Simulation summary

With DFT-r2SCAN, we obtain for Pt9GaSn2 (P4/mmm) a 11 component of the elastic stiffness tensor in Voigt notation of 306 GPa, a 12 component of the elastic stiffness tensor in Voigt notation of 190 GPa, a 13 component of the elastic stiffness tensor in Voigt notation of 188 GPa, a 33 component of the elastic stiffness tensor in Voigt notation of 306 GPa, a 44 component of the elastic stiffness tensor in Voigt notation of 81.4 GPa and a 66 component of the elastic stiffness tensor in Voigt notation of 81.6 GPa.
Calculations on In5Se8 (F-43m) with r2SCAN+rVV10 yield a calculated bandgap of 0.00 eV.
Calculations on CsTbTe4 (P4/nbm) with r2SCAN+rVV10 yield an energy offset between the first and second valence bands of 0.76 eV.
Calculations on the 121Sb Mössbauer effect in Li3SbSe3 (R3c) with DFT-r2SCAN yield a Sb IS vs. InSb of -3.89 mm/s, a nuclear quadrupole coupling constant of antimony of 10.05 mm/s, an electric field gradient Vzz at Sb of -22.9 ×10²¹ V/m² and a ηQ(Sb) of 0.00.
With r2SCAN+rVV10, we obtain for a Sr5Cd2Sb5F(100) slab (Cmcm) (top layer Sr5Cd2Sb5F, then Sr5Cd2Sb5F) a change in distance of the outermost Cd atoms from the slab midplane on relaxation of -0.11 Å and a change in distance of the outermost F atoms from the slab midplane on relaxation of -0.26 Å.
Calculations on a v_Sn× center (site 1 of 3) in ordered Sn0.25Si0.75 (Pm) (24-atom simulation cell) with HSE12s yield a N(E) within ~0.4 eV of EF of 0.133 states/eV per atom.
With DFT-r2SCAN, we obtain for RhCmO3 (Pnma) a size of the spin moment μS per curium atom with spin-orbit interaction included of 6.14 μB.
Calculations on MgCd2O3 (Cc) with DFT-r2SCAN yield an occupation n_4d per Cd atom of 9.9, an occupied Cd 4d band center relative to the valence band maximum of -6.34 eV, an occupation n_2p per O atom of 5.4 and an occupied O 2p band center relative to the valence band maximum of -1.70 eV.
Calculations on Li2RaGeSe4 (I-42m) with DFT-r2SCAN yield a mh* (harmonic average over directions) of 0.848 m_e.
Calculations on Ba2SbBr (R-3m) (in the unit cell of Ba2BiBr) with DFT-PBEsol yield a K0 of 21 GPa.
With DFT-r2SCAN, we obtain for La2SnO2S3 (Pnma) (evaluated at temperature T = 300 K) a median heat-carrier speed in the least thermally conductive direction of 1.6 km s⁻¹ and a median relaxation time τ of the heat carriers in the most thermally resistive direction of 13 ps.
Calculations on AgPdO2 (P2/m) with HSE06 with spin–orbit coupling yield an intrinsic conductivity per unit relaxation time (σ/τ) at T = 600 K of 8.5e-05 ×10¹⁸ per Ω m s and an intrinsic conductivity per unit relaxation time (σ/τ) at T = 900 K of 0.0083 ×10¹⁸ per Ω m s.
Calculations on the Ge–In0.25Al0.75As0.375P0.625 heterointerface (substrate: Ge(110)) with HSE06 with spin–orbit coupling (remark: this method failed a lab check: barrier for electrons) yield a conduction band offset of In0.25Al0.75As0.375P0.625 with respect to Ge of 0.007 eV.
With DFT-r2SCAN, we obtain for Li2AgSn2 (I41/amd) an avg. Bader charge (Li) of 0.87 e, an avg. Bader charge (Ag) of -0.78 e and an avg. Bader charge (Sn) of -0.48 e.
Calculations on Zr2VAl (P4/mmm) with DFT-r2SCAN yield a ⟨ε2^inter⟩ (800–2500 nm) of 28.
With r2SCAN+rVV10, we obtain for Rb3Zr2I7 (Amm2) a density ρ of 4.32 g/cm3, a ΔE vs. competing phases of 99 meV atom⁻¹ and a cohesive energy of 3.33 eV/atom.
Calculations on C3H10ClN3S (P-1) with DFT-HSE06 yield a calculated bandgap of 5.87 eV.
Calculations on PdPt3Ga4 (R3) with DFT-r2SCAN yield a plasma frequency of 3.38 eV, a root-mean-square Fermi velocity of 5.62 ×10⁵ m/s, a product of resistivity and mean free path of 25.0 ×10⁻¹⁶ Ω m², a smallest intraband plasma frequency of 3.18 eV, a largest principal plasma frequency of 3.47 eV and a product of bulk resistivity and mean free path (ρ0λ) along the optimal axis of 23.9 ×10⁻¹⁶ Ω m².
With r2SCAN+rVV10, we obtain for C2H5O6P (P21/c) a me* along b of 4.5 m_e.
Calculations on B-Ta2O5 (C2/c) (at 6 GPa) with DFT-PBEsol (remark: without LO-TO splitting) yield a highest Γ-point phonon frequency of 957 1/cm.
With DFT-r2SCAN, we obtain for Sr2Ni3Si2 (Pmma) a density ρ of 5.09 g/cm3, a ΔE vs. competing phases of 63 meV atom⁻¹, a cohesive energy of 4.30 eV/atom and a DOS at EF of 0.62 per eV per atom.
Calculations on HfNiIr2 (P4/mmm) with DFT-r2SCAN yield a ηQ(Hf) of 0.00, an electric field gradient Vzz at Ni of 1.71 ×10²¹ V/m² and a ηQ(Ni) of 0.00.
Calculations on Ag4Au5 (I4/mmm) with DFT-r2SCAN yield a ⟨ε2^inter⟩ (800–2500 nm) of 15.
Calculations on Y3Rh3Ga8 (Immm) with DFT-r2SCAN yield a volume-normalized absorption cross section of a small nanosphere in water (400–700 nm) of 13 μm²/μm³ and a volume-normalized absorption cross section of a small nanosphere in water (700–1350 nm) of 5.5 μm²/μm³.